Calculated properties

Calculations on 1T-vanadium(IV) selenide with BEEF-vdW (remark: doubtful: it relaxed to a cell whose proportions differ from the given one's by over 8%) yield a net magnetic moment of 0.79 μB per formula unit.
Calculations on Y₂CdIn intermetallic (Fm-3m) with DFT-r2SCAN yield a net magnetic moment of 0.00 μB per formula unit.
Calculations on the cadmium molybdenum nitride Cd₃MoN₄ (I-42m) with DFT-r2SCAN yield a net magnetic moment of 0.00 μB per formula unit.
Calculations on In7Bi (Fm-3m) with DFT-r2SCAN yield a net magnetic moment of 0.00 μB per formula unit.